r2SCAN+D4 predicts that CAsOF7 (space group Cm) has a volume of 13.2 Å³/atom.